Calculations on MgYCo4 (F-43m) with r2SCAN+rVV10 yield a volume of 14.3 Å³ per atom.